## tetragonal TlInTe2 in I4/mcm
r²SCAN+rVV10 results
C$_V$,m at 50 K: 64.4 J/(mol K)
C$_V$,m at 100 K: 86.4 J/(mol K)
C$_V$,m at 200 K: 96.0 J/(mol K)
C$_V$,m at 298 K: 98.0 J/(mol K)
C$_V$,m at 600 K: 99.2 J/(mol K)
C$_V$,m at 1000 K: 99.6 J/(mol K)

## Ag2 Ga1 Se4 Tl1 in I$\bar{4}$
r²SCAN+rVV10, harmonic results
band-edge frequency ratio f$_{upper}$/f$_{lower}$ of the first phononic bandgap calculated with r2SCAN (1 if no gap exists): 1.08
zero-point vibrational energy (ZPVE) from the r2SCAN meta-GGA: 22.9 meV atom⁻¹
DFT (r2SCAN) vibrational entropy at T = 298 K: 356.0 J/(mol K)

## Au1 Sn1 Ti6 in Pm$\bar{3}$
r²SCAN results
energy above the ground-state hull: 10 meV atom⁻¹
cohesion energy: 4.70 eV atom⁻¹
density of states at the Fermi level: 0.61 per eV per atom
band value of the electronic specific heat coefficient: 11.60 mJ/(mol K²)
ρ$_{calc}$: 7.31 g/cm^3
formation energy with SOC: -0.374 eV atom⁻¹

## Mo3 Pt2 Rh1 in P4/mmm
PBEsol+DMFT results
electronic specific heat coefficient: 10.746 mJ/(mol K²)

## TaV2Si6 in C222, (001) surface, 6.4 Å film
PBEsol+DMFT results
electronic specific heat coefficient: 31.527 mJ/(mol K²)

## Mn1 Si6 in Cmcm
PBEsol+DMFT results
electronic specific heat coefficient: 7.203 mJ/(mol K²)

## C3 Fe1 La3(001) surface in Cmcm, slab thickness = 10.9 Å
PBEsol+DMFT results
electronic specific heat coefficient: 14.000 mJ/(mol K²)

## Co2 Cu1 Ni1 in P2$_1$/m
PBEsol+DMFT results
electronic specific heat coefficient: 75.12 mJ/(mol K²)

## Mg1 Se3 Zn2 in P3m1
PET-OMAD-S (machine-learned potential) results
lowest zone-centre optic mode frequency (negative when imaginary): 44.35 1/cm
average linear thermal expansion coefficient at 300 K: 6.325 10⁻⁶/K
thermodynamic Grüneisen parameter γ$_{th}$ at 300 K: 0.640
heat capacity C$_p$ at 300 K: 141.18 J/(mol K)
entropy at 298.15 K: 214.68 J/(mol K)

## Ni1 P1 Rh1 in P4/nmm
PBEsol+DMFT results
electronic specific heat coefficient: 0.954 mJ/(mol K²)

## Fe1 Mn1 Ni1 Se3 in P2$_1$/m
r²SCAN+rVV10 results
energy above the ground-state hull: 87 meV atom⁻¹
cohesion energy: 4.04 eV atom⁻¹
density of states at the Fermi level: 0.53 per eV per atom
band value of the electronic specific heat coefficient: 7.44 mJ/(mol K²)
ρ$_{calc}$: 5.70 g/cm^3

## Ag2 La5 Sn1 in I4/mcm
r²SCAN results
energy above the ground-state hull: 12 meV atom⁻¹
cohesion energy: 3.98 eV atom⁻¹
density of states at the Fermi level: 1.00 per eV per atom
band value of the electronic specific heat coefficient: 18.96 mJ/(mol K²)
ρ$_{calc}$: 6.81 g/cm^3
formation energy with SOC: -0.404 eV atom⁻¹